| compound | space group | functional | result |
|---|---|---|---|
| LaScTeO6 | P312 | hybrid DFT (HSE06) | conventional cell volume (Z = 1) 126.2 Å³ |
| AgGaS2 | P-4m2, No. 115 | DFT-PBEsol | conventional cell volume (4 atoms) 83.65 Å³ |
| BaRu2Ga8 | Pbam, No. 55 | DFT (r2SCAN) | conventional cell volume (Z = 4) 799.0 Å³ |
| Ge5SSe3Te | R3m | DFT-PBEsol | conventional cell volume (hexagonal axes, 30 atoms) 665.3 Å³; volume per atom 22.18 Å³ |